| Crystal | Space group | Case | Theory | Result | experiment |
|---|---|---|---|---|---|
| La₂Zr₂O₇(110) (Fd3̄m)/YAlO₃(100) (Pnma), lattice match 2 | - | - | r2SCAN+rVV10 with HSE06 band edges | valence offset (film less substrate) 0.958 eV; conduction offset (film less substrate) -0.851 eV | - |
| sillenite-type Bi₁₂GeO₂₀(310) surface | - | terminated by Bi (out of Bi₂O₃) over half a plane of O, 3 O, half a plane of O, O, BiO₃ (out of Bi₂O₃) and BiO, from the bulk band edges | DFT-r2SCAN | surface ionization energy 5.35 eV | - |
| tetragonal In₄Au₃MgSr₂ | P4̄m2, #115 | - | DFT-r2SCAN | field gradient Vzz (Sr) 3.57 ×10²¹ V/m²; field gradient's asymmetry (Sr) 0.24; quadrupole coupling size (Sr) 26.3 MHz; highest NQR line (Sr) 4.37 MHz; field gradient Vzz (Mg) -0.83 ×10²¹ V/m²; field gradient's asymmetry (Mg) 0.00 | - |
| rhombohedral barium orthotellurate | R3̄, #148 | - | DFT-HSE06 | computed band gap 4.35 eV | - |
| Cu4Zn3 | Immm | - | DFT-r2SCAN | bulk modulus 138 GPa | - |
| RbBr(100) (Fm3̄m)/C(100) (Fd3̄m) | - | - | r2SCAN+rVV10 with HSE06 band edges | valence offset (film less substrate) -0.51 eV; conduction offset (film less substrate) -0.45 eV | - |
| orthorhombic Gd₂SrO₄(100) surface | Pnma, #62 | terminated by half a plane of Sr over O, O and Gd, from the bulk band edges | DFT-HSE06 | surface ionization energy 4.77 eV | - |
| HfZrMoCu | P4mm | - | DFT-PBEsol | lowest optical phonon at the zone centre (negative if imaginary) 92.69 cm⁻¹; resistivity from phonons at 300 K (in the basal plane) 26.07 μΩ cm; resistivity from phonons at 300 K (along c) 26.84 μΩ cm; electron-phonon coupling constant λ 0.570; electrons' mean free path at 300 K 4.090 nm | - |
| orthorhombic CuTa₃ | Cmmm, #65 | - | DFT-r2SCAN | field gradient Vzz (Cu) -4.25 ×10²¹ V/m²; field gradient's asymmetry (Cu) 0.59; quadrupole coupling size (Cu) 22.6 MHz; highest NQR line (Cu) 11.9 MHz | - |
| monoclinic vanadium(III) fluoride | P2₁/c, #14 | - | r2SCAN+U | effective density of valence states at 300 K 3e+20 per cm³; distance to the next valence band of its spin 0.10 eV | - |
| cubic barium cerate | Pm3̄m, #221 | - | DFT-r2SCAN | formation energy -3.38 eV per atom | BaCeO3 (perovskite, Pnma): formation enthalpy = -1688.6 kJ/mol (powder, 298 K, solution calorimetry) |
| monoclinic Ga₂ZnCo₅MoHf | C2/m, #12 | - | DFT-r2SCAN | volume 12.8 Å³ per atom | - |
| Au6AlSi | I-42m | - | DFT-r2SCAN | volume 18.7 Å³ per atom | - |
| tetragonal Hf₃CN₂ | I4/mmm, #139 | - | DFT-PBEsol | lowest optical phonon at the zone centre (negative if imaginary) 128.6 cm⁻¹; resistivity from phonons at 300 K (in the basal plane) 9.896 μΩ cm; resistivity from phonons at 300 K (along c) 16.85 μΩ cm; electron-phonon coupling constant λ 0.443; electrons' mean free path at 300 K 9.603 nm | - |
| COF2 | Cmcm | - | DFT-HSE06 | computed least direct gap 8.09 eV | - |
| monoclinic Mg₅CaSe₆ | C2/m, #12 | electrons as charge carriers | r2SCAN + spin-orbit coupling | Seebeck coefficient at 300 K (doping 1e+18 per cm³) -435 μV/K; Seebeck coefficient at 300 K (doping 1e+19 per cm³) -244 μV/K; Seebeck coefficient at 300 K (doping 1e+20 per cm³) -97 μV/K; Seebeck coefficient at 300 K (doping 1e+21 per cm³) -27 μV/K | - |